Simulation summary

We ran r²SCAN with independent particles and HSE06's gap, at 589 nm on CaNb2O4 (Pbcm) and found that its birefringence at 589 nm, if that lies below the direct gap is 1.289 and its refractive index at 589 nm, if that lies below the direct gap is 3.10.